Simulation summary

At the DFT (r2SCAN) level, RaLaMgRuO6 in I-4 shows a field gradient Vzz (Ra) of -11.9 ×10²¹ V/m², a field gradient's asymmetry (Ra) of 0.11, a field gradient Vzz (La) of -10.9 ×10²¹ V/m², a field gradient's asymmetry (La) of 0.02, a quadrupole coupling size (La) of 54.5 MHz and a highest NQR line (La) of 11.7 MHz. At the r²SCAN+rVV10 level, Fr4CrPo4 in I-42m shows a field gradient Vzz (Po) of 48.6 ×10²¹ V/m² and a field gradient's asymmetry (Po) of 0.01. According to r²SCAN+rVV10, C8H8CaO8 in P-1 has a field gradient Vzz (Ca) of 1.33 ×10²¹ V/m², a field gradient's asymmetry (Ca) of 0.71, a quadrupole coupling size (Ca) of 1.31 MHz and a highest NQR line (Ca) of 0.266 MHz. At the DFT (r2SCAN) level, K$_2$MgMo$_2$O$_8$·2H$_2$O in P$\bar{1}$ shows a field gradient Vzz (K) of 1.25 ×10²¹ V/m², a field gradient's asymmetry (K) of 0.41, a quadrupole coupling size (K) of 1.83 MHz, a highest NQR line (K) of 0.940 MHz, a field gradient Vzz (Mg) of 0.37 ×10²¹ V/m² and a field gradient's asymmetry (Mg) of 0.69.